compound & symmetry & case & functional & remark & result \\
\hline
α-quartz germania & - & V_O & r²SCAN & - & E(2+/0) - E_VBM 1.62 eV \\
In2SiS3 & P-1, no. 2 & hole transport & HSE06 with spin–orbit coupling & - & Seebeck coefficient at 600 K and a carrier concentration of 1e+18 cm⁻³ 632 μV/K; Seebeck coefficient at 600 K and a carrier concentration of 1e+19 cm⁻³ 435 μV/K; Seebeck coefficient at 600 K and a carrier concentration of 1e+20 cm⁻³ 244 μV/K; Seebeck coefficient at 600 K and a carrier concentration of 1e+21 cm⁻³ 84 μV/K \\
TiTa2V3N6 & P3m1, no. 156 & - & HSE & - & cell volume per atom 9.3 A^3/atom \\
Ba4As2Cl & R-3m, no. 166 & - & r2SCAN+rVV10 & - & crystal binding energy relative to isolated atoms 3.95 eV/atom; calculated density 4.04 g/cm^3 \\
Mn4SiO7 & P6_3, no. 173 & - & r2SCAN+U & - & per-axis rms displacement of Mn atoms from equilibrium at 0 K 0.042 Å; per-axis rms displacement of Si atoms from equilibrium at 0 K 0.042 Å; per-axis rms displacement of O atoms from equilibrium at 0 K 0.056 Å \\
Zn3SeS2 & Fdd2, no. 43 & - & r2SCAN+rVV10 & - & calculated VBM–CBM gap 2.38 eV \\
Tb2CuB8O16 & P21/c & - & r²SCAN & 4f levels left out & calculated VBM–CBM gap 1.84 eV \\
ScPdPt & Cmcm & - & r²SCAN & - & imaginary part of the dielectric constant due to interband transitions at 3 eV 14; imaginary part of the dielectric constant due to interband transitions at 5 eV 8.2 \\